crystal; space group; case; functional; remark; volume [Å³ per atom]
Ba₂MoNbO₆; Fm3̄m; under 10 GPa; MS-PBEl; "not the ground state; doubtful: the cell isn't fully relaxed"; 13.0
GaAl3N4; P3m1; -; CHGNet 0.3.0 (machine-learned potential); -; 10.9
LuNi2Si2; I4/mmm; +2% uniaxial strain along [100]; vdW-DF-cx; -; 14.4
Sc2C; P63mc; -; DFT (PBEsol); -; 17.4
Ag2MnCr2S6; C2/m; -; PET-OMat-S (machine-learned potential); -; 20.7
PdPt₅Ta₄; P4/mmm; +4.5% [100] uniaxial strain; hybrid DFT (HSE06); -; 16.2
RhSr₄Zn₃; Pmm2; -; DFT (r2SCAN); -; 29.8
Al₄In₃Sb₇; R3m; -; HISS+SOC; -; 31.2
BaZr₀.₉₀₅Ti₀.₀₉₅O₃; Pm3̄m; randomly mixed alloy; DFT (r2SCAN); -; 14.7
Ra2NiTe3O12; R-3m; -; r²SCAN+U; -; 14.5
chalcopyrite GaLiTe₂; -; -; HSE06+D3; -; 27.9
Cs3TaSe4; I-42m; -; DFT (LDA); -; 46.0